HSE06 gives Bi_i in Bi7Ta3O18 (P1, #1) a (+3/+1) level relative to the valence band maximum of 2.49 eV and a (+3/+1) level's depth below the conduction band minimum of 1.17 eV. r2SCAN with HSE06 band edges gives B vacancy in B6P (R-3m) (site 18h at 0.1 0.9 0.38) a (+2/+1) level relative to the valence band maximum of 0.04 eV, a (+2/+1) level's depth below the conduction band minimum of 3.17 eV, a (+1/0) level relative to the valence band maximum of 1.11 eV, a donor ionization energy (+1/0) of 2.11 eV, an acceptor ionization energy (0/-1) of 1.90 eV and a (0/-1) level's depth below the conduction band minimum of 1.32 eV. PBE0 predicts that V_Hf in ferroelectric orthorhombic hafnium dioxide (remark: the host may rearrange around v_Hf(-1); v_Hf can rearrange into a lower defect) has a (-1/-2) level relative to the valence band maximum of 2.27 eV. HSE06 predicts that Nd_Sr in SrIn2Se4 (Fddd, #70) (8a position with (x, y, z) = (0.12, 0.12, 0.12)) (remark: further charges may be stable; 4f levels left out) has a (+1/0) level relative to the valence band maximum of 2.52 eV and a donor ionization energy (+1/0) of 0.03 eV.